{"formula": "silver iodide", "sg": "F-43m, No. 216", "xc": "HSE", "calculated least direct gap [eV]": 2.51, "lab value": "band gap = 2.8 eV (zincblende)"}
{"formula": "ordered Cs0.8Rb0.2Br", "sg": "I4/mmm, No. 139", "xc": "r2SCAN+rVV10", "electron density of states mass [m_e]": 0.38, "effective density of conduction states at 300 K [per cm³]": 5.9e+18, "distance to the next conduction band [eV]": 0.37, "hole mass [m_e]": 4.1, "hole density of states mass [m_e]": 14, "effective density of valence states at 300 K [per cm³]": 1.4e+21}
{"formula": "MnNiRhPt", "sg": "Pmmm, No. 47", "xc": "r²SCAN", "remark": "metallic, and in good metals electrons carry most of the heat", "bulk over shear modulus": 2.07, "longitudinal sound speed [km/s]": 5.10, "transverse sound speed [km/s]": 2.76, "mean sound speed [km/s]": 3.08, "Debye temperature [K]": 386, "minimum lattice thermal conductivity [W/(m K)]": 1.0}
{"formula": "ZrTiNi2", "sg": "R-3m", "xc": "r²SCAN", "reflectance (450 nm) [%]": 46, "reflectance (550 nm) [%]": 52, "reflectance (633 nm) [%]": 54, "reflectance (650 nm) [%]": 54}
{"formula": "Ti2Ge5C7", "sg": "R3m, No. 160", "xc": "GGA-PBEsol", "hole mass (harmonic mean over directions) [m_e]": 0.535, "shear modulus (Hill average) [GPa]": 92.10, "Young's modulus (Hill average) [GPa]": 235.4, "elastic constant C11 [GPa]": 347.1, "elastic constant C12 [GPa]": 103.6}
{"formula": "BaSbO(BO3)", "sg": "Pnma, No. 62", "case": "F replacing O, Wyckoff position 4c at (0.41, 0.25, 0.58), growth conditions giving the defect its lowest formation energy", "xc": "r2SCAN with HSE06 band edges", "formation energy with Fermi level at valence band top (charge +1) [eV]": -1.69, "formation energy with Fermi level at valence band top (charge 0) [eV]": 1.63, "formation energy with Fermi level at valence band top (charge -1) [eV]": 4.58}
{"formula": "ordered BaLaAgSe0.5S2.5", "sg": "Cm, No. 8", "xc": "GGA-PBEsol", "remark": "without LO-TO splitting", "highest zone-center phonon [cm-1]": 299}
{"formula": "Suzuki-type Na6MgBr8", "xc": "HSE", "calculated band gap [eV]": 5.55}
{"formula": "In2GaAs3", "sg": "I-4m2, No. 119", "case": "hole transport", "xc": "r2SCAN + spin-orbit coupling", "remark": "The undoped crystal's own electrons and holes change the coefficient by 10 μV/K or more up to 10¹⁹ per cm³ at 600 K and up to 10¹⁹ at 900 K, and the second set's often at heavier doping and lower temperature too. Those values, of which some even have their sign reversed, hang on the gap, and on giving electrons and holes the same relaxation time. r2SCAN usually makes a gap too narrow. HSE06 gives these bands a gap of 0.49 eV", "Seebeck coefficient at 300 K (doping 1e+18 per cm³) [μV/K]": 391, "Seebeck coefficient at 300 K (doping 1e+19 per cm³) [μV/K]": 233, "Seebeck coefficient at 300 K (doping 1e+20 per cm³) [μV/K]": 102, "Seebeck coefficient at 300 K (doping 1e+21 per cm³) [μV/K]": 41}
{"formula": "spinel iron indium sulfide", "xc": "r²SCAN", "magnetic moment [μB/atom]": 0.00}
{"formula": "cobalt aluminide", "sg": "Imma, No. 74", "xc": "r²SCAN", "volume [Å³/atom]": 12.1}
{"formula": "Hf2VGa2", "sg": "P4/mbm, No. 127", "xc": "r²SCAN", "plasma frequency [eV]": 1.81, "rms Fermi velocity [×10⁵ m/s]": 2.61, "resistivity times mean free path [×10⁻¹⁶ Ω m²]": 42.3, "lowest plasma frequency [eV]": 1.46, "highest plasma frequency [eV]": 1.96, "resistivity times mean free path along best axis [×10⁻¹⁶ Ω m²]": 35.3}
{"formula": "Hf2PdGa", "sg": "Fm-3m", "xc": "LDA", "remark": "doubtful", "mean Fermi velocity [10⁵ m/s]": 2.204}
{"formula": "CdAuO2", "sg": "P-1, No. 2", "xc": "r2SCAN shifted to the HSE06 gap", "calculated onset above band gap [eV]": 0.63, "onset of direct absorption at 10 per μm [eV]": 3.32, "direct absorption at 589 nm [per μm]": 0.00, "efficiency of an ideal solar cell 0.5 μm thick by direct absorption [%]": 5.6}
{"formula": "TlCeTe2", "sg": "R-3m, No. 166", "xc": "r2SCAN+rVV10", "energy above hull [meV/atom]": 0.0, "cohesive energy [eV/atom]": 4.17, "density [g/cm³]": 6.79, "formation energy with spin-orbit coupling [eV/atom]": -1.204}
{"formula": "Nb14WFe", "sg": "Cmmm, No. 65", "xc": "r²SCAN", "states at the Fermi level [per eV per atom]": 1.12}